First-principles data

glassy SiO$_x$N$_y$ (N/(N+O) = 0.32); r2SCAN+rVV10 (remark: a learned potential made the glass; this method failed its lab check; its conductivities tend to be low); Allen-Feldman thermal conductivity at 300 K: 1.05 W/(m K); thermal diffusivity at 300 K: 0.573 mm²/s
La4Ru2Zn3 in C2/m; r²SCAN; interband ε2 (3 eV): 15; interband ε2 (5 eV): 6.3
trigonal TlBaCeBr$_6$ in P-31c, no. 163; r2SCAN+U; sizes of spin moments (with spin-orbit coupling, Ce): 1.00 μB; net spin moment (with spin-orbit coupling): 0.99 μB per formula unit
cubic Mg$_3$Ta$_2$Al$_{18}$ in Fd-3m, no. 227, (111) facet, outermost layer Mg, subsurface 3 Al; r²SCAN; work function: 4.17 eV
monoclinic Ti$_3$O$_3$N$_2$ in Cm, no. 8, Mn$_{\mathrm{Ti}}$, Wyckoff position 2a (0.73, 0, 0.89); HSE06; transition level above valence band (+3/+2): 0.11 eV; transition level below conduction band (+3/+2): 2.86 eV; transition level above valence band (+2/+1): 0.44 eV; transition level below conduction band (+2/+1): 2.54 eV; transition level above valence band (+1/0): 0.94 eV; transition level below conduction band (+1/0): 2.04 eV
monoclinic RbPa(BO$_3$)$_2$ in C2/c, no. 15; r²SCAN; distance to the next valence band: 0.00 eV
Ca2Ni4GaP3 in P-4m2; r²SCAN; states at the Fermi level: 0.57 per eV per atom
orthorhombic InAlPSb in Pmm2, no. 25, at the lattice parameters of InGaPSb; GW (G₀W₀@r2SCAN); theoretical smallest direct gap: 1.016 eV
YAsS in Pnma; r2SCAN with spin–orbit coupling (remark: The undoped crystal's own electrons and holes change the coefficient by 10 μV/K or more up to 10¹⁹ per cm³ at 300 K, up to 10¹⁹ at 600 K and up to 10²⁰ at 900 K, and the second set's often at heavier doping and lower temperature too. Those values, of which some even have their sign reversed, hang on the gap, and on giving electrons and holes the same relaxation time. r2SCAN usually makes a gap too narrow); undoped conductivity over relaxation time (300 K): 2.3 ×10¹⁸ per Ω m s; undoped conductivity over relaxation time (600 K): 9.0 ×10¹⁸ per Ω m s; undoped conductivity over relaxation time (900 K): 17 ×10¹⁸ per Ω m s
rhombohedral Sc$_2$Ni$_3$Cu$_3$ in R32, no. 155; MACE-MPA-0 (machine-learned potential); bulk modulus: 119 GPa
Ba3SrTe2O9 in P-3m1; HSE06; theoretical band gap with spin-orbit coupling: 0.00 eV
tetragonal MgBeS$_2$ in I-42d, no. 122, V$_{\mathrm{Mg}}$; r2SCAN with HSE06 band edges; zero phonon line (electron capture at charge -1): 2.07 eV; relaxation energy (electron capture at charge -1): 0.55 eV; mean phonon energy (electron capture at charge -1): 52 meV; lower bound on the Huang Rhys factor (electron capture at charge -1): 10.5; classical barrier to nonradiative capture (electron capture at charge -1): 1.05 eV; emission peak if radiative (electron capture at charge -1): 1.52 eV
PdSiSe3 in C2/m; r2SCAN+rVV10; gap slope with pressure: -130 meV/GPa; theoretical gap slope with log volume: 2.79 eV; theoretical least direct gap slope with log volume: 3.07 eV; hydrostatic bulk modulus: 21.4 GPa
tetragonal Ti$_4$WCo$_3$ in P4/mmm, no. 123; HSEsol; lowest optical phonon at the zone centre (negative if imaginary): 75.70 cm⁻¹
melilite-type La$_2$Be$_2$GeO$_7$; r²SCAN (remark: without LO-TO splitting); highest zone-center phonon: 927 cm-1
orthorhombic Cs$_2$ScGaS$_4$ in Fddd, no. 70; r2SCAN+rVV10; electrons per atom (filled shells, S 3p): 4.8; band centre from the valence band top (filled shells, S 3p): -1.36 eV
monoclinic C$_8$H$_{12}$ClN$_3$O$_3$S in P2$_1$, no. 4; r2SCAN+rVV10; energy above hull: 204 meV/atom; cohesive energy: 4.53 eV/atom; density: 1.68 g/cm³
triclinic C$_{30}$H$_{26}$N$_{12}$S$_2$ in P-1, no. 2; r2SCAN+rVV10; electron mass (at 3° from the normal to the ac plane): 35 m_e
RbInSnAs2 in C2/m; r2SCAN+rVV10; energy above hull: 47 meV/atom; cohesive energy: 3.00 eV/atom; density: 5.22 g/cm³; formation energy with spin-orbit coupling: -0.390 eV/atom
K3Sc3NpTe8 in R-3m; HSE06; theoretical band gap: 1.15 eV
Ti6In2O in P-3m1; PBEsol; lowest optical phonon at the zone centre (negative if imaginary): 71.55 cm⁻¹
cesium oxide (0001) [R-3m]/bismuth trifluoride (101) [Pnma] stack; r2SCAN+rVV10; work of separation: 0.32 J/m²; shortest distance across: 3.02 Å; interface dipole: -1.74 eV
orthorhombic Sc$_3$CoCu in Fmmm, no. 69; r²SCAN; hydrostatic bulk modulus: 81.1 GPa
glassy SiO$_2$-Al$_2$O$_3$-CaO-B$_2$O$_3$ (29.1 mol% CaO, 16.5 mol% Al$_2$O$_3$ and 10.1 mol% B$_2$O$_3$, balance SiO$_2$); r²SCAN (remark: a learned potential made the glass); static dielectric constant: 6.776